First-principles data

orthorhombic intermetallic LaMg6Ni6 [#71] by r²SCAN => real part of the relative permittivity at 633 nm -10, dielectric loss factor ε″ at 633 nm wavelength 16
hexagonal NbN (10-10)/PtO2 (110) by r2SCAN+rVV10 => minimum distance across the interface d_min 2.12 angstrom, interface dipole barrier -1.59 eV
tetragonal Na2ZnGe2Se6 [#140] by r2SCAN+rVV10 => ΔE(VB1–VB2) 0.00 eV
orthorhombic intermetallic TiTaNi [#69] by r²SCAN => incompressibility K 180 GPa
Mo2N (001)/Ta2B (001) by r2SCAN+rVV10 => interfacial work of separation 4.68 J/m2, minimum distance across the interface d_min 2.18 angstrom, ΔΦ (Mo2N relative to Ta2B) -1.20 eV
orthorhombic intermetallic ScMg2Ag2 [#65] by r²SCAN => real part of the relative permittivity at 633 nm -4.7, dielectric loss factor ε″ at 633 nm wavelength 15
monoclinic RhRuS4 (rhodium ruthenium sulfide) [#14] by r²SCAN => modulus of rigidity 85.7 GPa, modulus of elasticity 217 GPa, Poisson's ratio (μ) 0.27, ρ_calc 6.03 g/cc, incompressibility K 154 GPa, universal anisotropy 0.43
tetragonal Sc4BBi2 [#139], (001) surface plane, 15.0-Å-thick slab by HSE => work function 2.8 eV